First-principles data

| compound | symmetry | functional | hole–LO-phonon Fröhlich coupling α_h | polaron binding energy E_p (holes) [meV] |
|---|---|---|---|---|
| SrBi2Nb2O9 | Cmc21 | r²SCAN | 4.59 | 305 |